Compound; Space group; Functional; Result
ZnLiPS4; I-4; DFT (PBEsol); "conventional cell volume 291.3 Å³; number of atoms in the cell 14"
In5Mg4Ca; P4/m; r2SCAN meta-GGA; "conventional cell volume 236.9 Å³; number of formula units Z 1"
Cs2SiTe3; C2/m; r2SCAN+rVV10; "conventional cell volume 1045 Å³; number of formula units Z 4"
Na6CS; P-6m2; PET-OMat-S (machine-learned potential); "conventional cell volume (Z = 1) 175.0 Å³; volume per atom 21.87 Å³"
CoRh2Pd12; C2/m; SevenNet-0 (machine-learned potential); "conventional cell volume 451.3 Å³; number of atoms in the cell 30; volume per atom 15.04 Å³"
Al2GaP2As; I-4m2; r2SCAN meta-GGA; "conventional cell volume 254.0 Å³; number of formula units Z 2; volume per atom 21.17 Å³"
HfAl2Se5; P3m1; r2SCAN+rVV10; "conventional cell volume (Z = 10) 1902 Å³; volume per atom 23.78 Å³"
4H-SnS2; -; PBEsol+D3(BJ); "conventional cell volume 128.0 Å³; number of formula units Z 2"
Cu4Au5Ge2Sb; P3m1; PET-OMat-S (machine-learned potential); conventional cell volume (Z = 1) 205.6 Å³
LuAlO3; R3m; rSCAN; "conventional cell volume (hexagonal axes) 149.1 Å³; number of formula units Z 3"
Au3Sr2Si; Pmm2; r2SCAN meta-GGA; conventional cell volume (Z = 1) 148.7 Å³
InSc2S; P6_3/mmc; r2SCAN meta-GGA; conventional cell volume (8 atoms) 168.1 Å³
TlLiCl4; P-42c; r2SCAN+rVV10; conventional cell volume (12 atoms) 318.1 Å³
ordered Ba0.5Sr0.5Al0.5Ga3.5; Cm; DFT (PBE); conventional cell volume (20 atoms) 452.6 Å³
ordered CdS0.5Se0.5; P4/nmm; DFT-LDA; conventional cell volume (8 atoms) 165.8 Å³
NbN; Fm-3m; vdW-DF-cx; "conventional cell volume 85.10 Å³; number of atoms in the cell 8"